r²SCAN run on GaHg₂LiS₄ (I4̄2m) finished: energy above hull = 21 meV/atom, cohesive energy = 2.84 eV/atom, density = 5.49 g/cm³, formation energy with spin-orbit coupling = -0.704 eV/atom
r²SCAN run on Ca3B2N4 (Immm) finished: electron density of states mass = 0.96 m_e, effective density of conduction states at 300 K = 2.4e+19 per cm³, distance to the next conduction band = 1.83 eV, hole mass = 1.1 m_e, hole density of states mass = 2.2 m_e, effective density of valence states at 300 K = 8e+19 per cm³
r²SCAN run on CaRaBaSeO₆ (F4̄3m) finished: static dielectric constant = 15.2
r²SCAN run on Zr₂SiSb₃ (P4̄m2) finished: plasma frequency = 3.42 eV, rms Fermi velocity = 6.28 ×10⁵ m/s, resistivity times mean free path = 27.4 ×10⁻¹⁶ Ω m², lowest plasma frequency = 1.78 eV, highest plasma frequency = 4.00 eV, resistivity times mean free path along best axis = 20.3 ×10⁻¹⁶ Ω m²
r²SCAN run on Cu₂Pt₂Ta (C2/m) finished: plasma frequency = 4.00 eV, rms Fermi velocity = 6.02 ×10⁵ m/s, resistivity times mean free path = 19.9 ×10⁻¹⁶ Ω m², lowest plasma frequency = 2.38 eV, highest plasma frequency = 4.67 eV, resistivity times mean free path along best axis = 15.1 ×10⁻¹⁶ Ω m²
r2SCAN with HSE06 band edges run on VNi₃/AlP(110) Schottky contact (remark: this method failed its lab check) finished: electron barrier = 0.78 eV, hole barrier = 1.47 eV
GGA-PBEsol run on HgZnMgO₃ (P2/m), uniaxial [001] strain of +2%, laterally clamped finished: lowest optical phonon at the zone centre (negative if imaginary) = 62.90 cm⁻¹
r2SCAN + SOC run on Pt₃NiCo₂ (Cmmm) finished: orbital moments (spins along c, Ni) = 0.054 μB